First-principles data

Crystal	Symmetry	Case	Functional	Remark	Result
monoclinic gallium(III) oxide	-	Mg–Zn complex (Mg<sub>Ga</sub>–Zn<sub>Ga</sub>)	PBE0	the host may rearrange around Mg_Ga–Zn_Ga(+1)	E(+/0) - E<sub>VBM</sub> 1.07 eV
Au8Cu3	C2/m	neutral Cu vacancy (next to 12 Au), 33-atom cell	r2SCAN+SOC	-	density of states within about 0.4 eV of the Fermi energy 0.293 states/eV per atom